DFT results

Compound	Symmetry	Method	Reflectance (λ = 450 nm) [%]	Reflectance (λ = 550 nm) [%]	Reflectance (λ = 633 nm) [%]	Reflectance (λ = 650 nm) [%]
LuNiSi3	Cmmm	r²SCAN	51	51	50	50
La2Cu2GeSi	P-6m2	r²SCAN	40	40	45	45
Sc3ZrC2Se2	P3m1	r²SCAN	38	40	42	41
Al3Ge	Pm-3m	r²SCAN	91	92	92	92
B2 YZn	Pm-3m	r²SCAN	50	49	49	49
Ti4AuC2S	P-6m2	r²SCAN	45	45	52	53
LuAgSn	P-62m	r²SCAN	51	51	49	48
NbFe5	F-43m	r²SCAN	51	62	62	62
Y3Ag2Ga3	Cmcm	r²SCAN	38	47	52	53
VFeNiPt	I-4m2	r²SCAN	61	61	61	61
SmIrIn2	Cmcm	r²SCAN	53	51	52	52
SrPd2Zn2	I4/mmm	r²SCAN	53	62	68	71
CuAu6Zn	P4/mmm	r²SCAN	46	59	84	86
Pd2Au6Al	C2/m	r²SCAN	49	56	65	67
Sc2Ru12Si7	P-6	r²SCAN	55	57	56	56
Y2Ni3Cu4	Fmmm	r²SCAN	50	52	58	60